First-principles data

compound; space group; functional; conventional cell volume (hexagonal axes, Z = 3) [Å³]; volume per atom [Å³]
KNCO; R3m; vdW-DF2; 239.4; 19.95